At the DFT (r2SCAN) level, LiBe$_2$AsH$_2$ (P2$_1$/m) shows an energy of formation of -0.33 eV/atom.
According to DFT (r2SCAN), RhGe$_2$ (Fm$\bar{3}$m) has a shear modulus of 16 GPa and a Young's modulus of 45 GPa.
At the PET-OMAD-S (machine-learned potential) level, Ge$_3$Se$_2$Te (P2/m) shows an energy of formation of -0.17 eV/atom.
According to HSE06+BSE, GdCuF$_6$ (R$\bar{3}$m) (remark: doubtful) has a binding energy of the lowest direct exciton of 2.516 eV and an energy of the lowest bright exciton of 2.649 eV.
At the DFT (r2SCAN) level, YV$_6$Ge$_6$ (P6/mmm) shows a field gradient Vzz (Y) of -2.23 ×10²¹ V/m², a field gradient's asymmetry (Y) of 0.00, a field gradient Vzz (V) of -5.56 ×10²¹ V/m², a field gradient's asymmetry (V) of 0.79, a quadrupole coupling size (V) of 6.99 MHz and a highest NQR line (V) of 1.40 MHz.
At the DFT-PBEsol level, Sr5ZnO6 (C2/m) shows a lowest optical phonon at the zone centre (negative if imaginary) of -112.9 cm⁻¹, a mean electronic relative permittivity of 4.160 and a long-wavelength refractive index (mean over directions) of 2.039.
According to hybrid DFT (HSE06), La$_3$CoSn (Pm$\bar{3}$m) (+1.6% biaxial strain in the (111) plane, other dimensions held) has a lowest optical phonon at the zone centre (negative if imaginary) of 65.35 cm⁻¹.
At the DFT-PBEsol level, Zn$_2$Cd$_2$SeTe$_3$ (C2) (remark: doubtful) shows a static permittivity of 11.8.
At the rVV10 level, a two-dimensional (2D) nanosheet of Pt$_2$S$_3$Se (Cm) (2 layers) shows a cleavage energy of 0.53 J/m2.
According to r²SCAN+U, Bi$_2$CoTiO$_6$ (P2$_1$/c) (remark: has imaginary modes) has a most imaginary phonon frequency of -39 cm-1 and a highest phonon frequency of 654 cm-1.
At the TPSSh level, TiAuGa (F$\bar{4}$3m) shows a calculated band gap of 0.97 eV.
At the r²SCAN with spin–orbit coupling level, La$_4$TiO$_4$Se$_4$ (C2/m) (remark: The undoped crystal's own electrons and holes change the coefficient by 10 μV/K or more up to 10¹⁸ per cm³ at 600 K and up to 10¹⁹ at 900 K, and the second set's often at heavier doping and lower temperature too. Those values, of which some even have their sign reversed, hang on the gap, and on giving electrons and holes the same relaxation time. r2SCAN usually makes a gap too narrow. HSE06 gives these bands a gap of 1.42 eV) shows a undoped Seebeck coefficient with scattering by density of states (600 K) of -491 μV/K and a undoped Seebeck coefficient with scattering by density of states (900 K) of -421 μV/K.
At the DFT (r2SCAN) level, LaZn2Ge2 (I4/mmm) shows a field gradient Vzz (La) of 0.05 ×10²¹ V/m², a field gradient's asymmetry (La) of 0.00, a quadrupole coupling size (La) of 0.249 MHz, a highest NQR line (La) of 0.053 MHz, a field gradient Vzz (Zn) of -2.49 ×10²¹ V/m² and a field gradient's asymmetry (Zn) of 0.00.
At the r²SCAN+rVV10 level, Zn–Al–In–Si–O glass (24.4 at.% Zn, 11.5 at.% Al, 5.8 at.% In, 2.7 at.% Si and 55.7 at.% O) (remark: a learned potential made the glass) shows a harmonic heat capacity (100 K) of 0.226 J/(g K), a harmonic heat capacity (150 K) of 0.330 J/(g K), a harmonic heat capacity (200 K) of 0.413 J/(g K), a harmonic heat capacity (250 K) of 0.476 J/(g K), a harmonic heat capacity (300 K) of 0.523 J/(g K) and a harmonic heat capacity (400 K) of 0.586 J/(g K).
At the DFT (r2SCAN) level, Y$_3$Ga$_8$ (C2/m) shows a volume of 19.9 Å³/atom.
At the r²SCAN+rVV10 level, InAl2Sb3 (Cc) shows a calculated band gap of 1.33 eV.